First-principles data

We ran r2SCAN meta-GGA on EuPd<sub>2</sub>Sn<sub>2</sub> [No. 129] and found that its maximum local spin magnetic moment μ<sub>spin</sub> within a sphere is 6.86 Bohr magnetons.

We ran r2SCAN meta-GGA on MnPt<sub>3</sub>Al<sub>2</sub> [No. 74] and found that its maximum local spin magnetic moment μ<sub>spin</sub> within a sphere is 4.05 Bohr magnetons.

We ran r²SCAN+U on BaYFe<sub>2</sub>O<sub>5</sub> [No. 51] and found that its maximum local spin magnetic moment μ<sub>spin</sub> within a sphere is 3.73 Bohr magnetons.

When Cr<sub>6</sub>CN<sub>2</sub> [No. 162] is calculated with r2SCAN meta-GGA, the maximum local spin magnetic moment μ<sub>spin</sub> within a sphere is 1.94 Bohr magnetons.

We ran r2SCAN meta-GGA on EuPd<sub>3</sub>B [No. 221] and found that its maximum local spin magnetic moment μ<sub>spin</sub> within a sphere is 6.71 Bohr magnetons.

We ran r2SCAN meta-GGA on Fe<sub>2</sub>WSi [No. 123] and found that its maximum local spin magnetic moment μ<sub>spin</sub> within a sphere is 2.07 Bohr magnetons.

We ran r2SCAN meta-GGA on MnNiAl<sub>12</sub> [No. 38] and found that its maximum local spin magnetic moment μ<sub>spin</sub> within a sphere is 1.60 Bohr magnetons.

When EuSb2O6 [P-31m, No. 162] is calculated with r2SCAN meta-GGA, the maximum local spin magnetic moment μ<sub>spin</sub> within a sphere is 6.63 Bohr magnetons.

When Cs2WBr2Cl4 [I4/mmm, No. 139] is calculated with r²SCAN+U+rVV10, the maximum local spin magnetic moment μ<sub>spin</sub> within a sphere is 1.26 Bohr magnetons.

When Ti<sub>3</sub>Rh<sub>2</sub>Pt [No. 123] is calculated with r2SCAN meta-GGA, the maximum local spin magnetic moment μ<sub>spin</sub> within a sphere is 0.53 Bohr magnetons.

We ran r2SCAN meta-GGA on InHfIrO<sub>6</sub> [No. 102] and found that its maximum local spin magnetic moment μ<sub>spin</sub> within a sphere is 0.80 Bohr magnetons and its E(best non-AM order) − E(best AM order) is -22 meV per magnetic atom.

When V3O2F5 [Immm] is calculated with r²SCAN+U, the maximum local spin magnetic moment μ<sub>spin</sub> within a sphere is 1.55 Bohr magnetons and the E(best non-AM order) − E(best AM order) is -9.2 meV per magnetic atom.